Simulation summary

CuMgTiP$_{3}$O$_{12}$ (R3c, rhombohedral); DFT-r2SCAN; distance to the next valence band of its spin: 0.04 eV
Ga$_{2}$ZnSiAs$_{4}$ (I$\bar{4}$2m, tetragonal), biaxially strained by +2% in the (100) plane; PET-OMAD-S (machine-learned potential); energy relative to the unstrained cell: 5.687 meV/atom; mean in-plane stress, positive in tension: 2.024 GPa
a-W–Mo–N (55 at.% W, 40 at.% Mo and 5 at.% N); DFT-r2SCAN (remark: a learned potential made the glass; some cells are partly ordered); harmonic heat capacity (500 K): 0.172 J/(g K); harmonic heat capacity (600 K): 0.173 J/(g K)
NbMnCdZnO$_{6}$ (P1, triclinic), spin polarization neglected; DFT-r2SCAN; computed band gap: 0.00 eV
ordered Ga$_{0.5}$Al$_{0.5}$N (Pmc2$_{1}$, orthorhombic), nitrogen self-interstitial (N$_{\mathrm{i}}$); r²SCAN with HSE06 band edges (remark: further charges may be stable); unpaired electrons (charge +3): 0.00; unpaired electrons (charge +2): 1; unpaired electrons (charge +1): 2; unpaired electrons (charge 0): 1; unpaired electrons (charge -1): 0.00
AlCa$_{3}$N$_{3}$ (P2$_{1}$/c, monoclinic); DFT-HSE06; computed band gap: 3.64 eV
HoCs$_{3}$Sb$_{2}$ (Ibam, orthorhombic); r²SCAN+rVV10; volume: 48.8 Å³ per atom
Al$_{2}$Zn$_{2}$PrLi (Cmmm, orthorhombic); DFT-r2SCAN; energy of formation: -0.35 eV per atom
TaTiO$_{4}$ (I4$_{1}$md, tetragonal); r²SCAN+U; mean linear thermal expansion (1300 K): 4.9 ppm/K
TiWGe (I4mm); vdW-DF2; volume: 16.8 Å³ per atom
Cd2GeO4 (I-42m); AM05; lowest optical phonon at the zone centre (negative if imaginary): 82.89 cm⁻¹
geversite (PtSb$_{2}$), biaxially strained by -1.5% in the (001) plane; DFT-r2SCAN; lowest optical phonon at the zone centre (negative if imaginary): 80.47 cm⁻¹